Crystal & Space group & System & Theory & Result \\
\hline
C$_{2}$H$_{2}$N$_{8}$O$_{3}$Pb & C2/c & p-type transport & HSE06 + spin-orbit coupling & thermoelectric power (TEP) at room temperature with doping of 1e+18 per cubic centimetre 729 uV/K; thermoelectric power (TEP) at room temperature with doping of 1e+19 per cubic centimetre 531 uV/K; thermoelectric power (TEP) at room temperature with doping of 1e+20 per cubic centimetre 332 uV/K; thermoelectric power (TEP) at room temperature with doping of 1e+21 per cubic centimetre 130 uV/K \\
Cl$_{4}$Cs$_{2}$I$_{2}$U & I4/mmm & - & r²SCAN+U & magnitude of m$_{s}$(U) with SOC 1.74 μB; net μ$_{spin}$ (SOC) 1.88 μB per formula unit \\
AgInSe$_{4}$Zn$_{2}$ & I-42m & constrained to the AgZn$_{2}$InS$_{4}$ lattice & TM & calculated lowest direct bandgap 1.082 eV \\
In$_{3}$LaTe$_{6}$Y$_{2}$ & C2/m & conduction-band electrons & HSE06 + spin-orbit coupling & thermoelectric power (TEP) at room temperature with doping of 1e+18 per cubic centimetre -552 uV/K; thermoelectric power (TEP) at room temperature with doping of 1e+19 per cubic centimetre -365 uV/K; thermoelectric power (TEP) at room temperature with doping of 1e+20 per cubic centimetre -182 uV/K; thermoelectric power (TEP) at room temperature with doping of 1e+21 per cubic centimetre -47 uV/K \\
H$_{2}$S$_{2}$Sr & P-3m1 & - & HSE06 hybrid DFT & calculated E$_{g}$^dir 4.83 eV; calculated fundamental gap including spin–orbit effects 4.53 eV \\
B$_{2}$CdO$_{5}$Sr & C2/c & - & r2SCAN meta-GGA & bulk modulus B$_{0}$ 94 GPa \\
titanium triselenide (TiSe$_{3}$) & P2$_{1}$/m & (001)-oriented surface, 2 Se termination above Ti & r²SCAN+rVV10 & specific surface energy 0.18 J/m2 \\
C$_{4}$H$_{3}$N$_{3}$ & Pc & - & HSE06+BSE & exciton binding energy (lowest direct state) 2.308 eV; lowest bright exciton energy 3.778 eV; n(589 nm) with excitonic effects 1.861 \\